First-principles data

Formula; Space group; System; Theory; Remark; Calculated band gap Eg [eV]; experimental value
Cs3NbBr7; Cm; -; HSE; -; 1.57; -
CdMgSe2; P3m1; +1.2% shear strain between [11-20] and [1-100]; GGA-PBEsol; -; 1.18; -
Sr2MnMoO6; P1; -; r2SCAN+U; -; 0.71; -
(010) SrAl2TiO6 surface; C2/c; 11.0 Å thick film; HSE; -; 4.07; -
Ge3N4; I-43d; -; HSE; -; 3.42; -
LiCuGe2Te3; Cm; -; HSE; -; 1.27; -
Hf2Rh5As; Pbam; -; r²SCAN; -; 0.00; -
Sc7ZrV7O28(CO4); Fmm2; -; HSE; -; 3.76; -
Ca2ErTaO6; R3; -; HSE; 4f levels left out; 6.08; -
pyroxene-type BiGaO3; -; -; GW (G0W0 from r2SCAN); -; 3.52; -
α-GeSe; Pnma; -0.5% biaxial strain in the (001) plane; HSE; -; 1.40; unstrained GeSe (Pnma): band gap = 1.08 eV (indirect)
Cu2BeSnSe4; I-4; -; HSE; -; 1.20; -
La3P; Pnma; -; r2SCAN+rVV10; -; 0.00; -
chalcopyrite LiGaTe2; I-42d; on the r2SCAN+rVV10 structure; QSGW with the vertex; -; 3.08; band gap = 2.31 eV (chalcopyrite)
Cs3Ca2I2Br5; I4/mmm; -; HSE; -; 5.34; -
Y2MnZrS6; R3; -0.8% biaxial strain in the (10-10) plane; r²SCAN; -; 1.64; -